Simulation summary

* tetragonal CaFeP in P4/nmm: r2SCAN+rVV10 Bader volume averaged over Ca sites 13.8 Å3, Bader volume averaged over Fe sites 12.6 Å3, Bader volume averaged over P sites 26.4 Å3
* rhombohedral HfV6Sn4 in R-3m: r2SCAN Bader volume averaged over Hf sites 16.4 Å3, Bader volume averaged over V sites 12.8 Å3, Bader volume averaged over Sn sites 24.2 Å3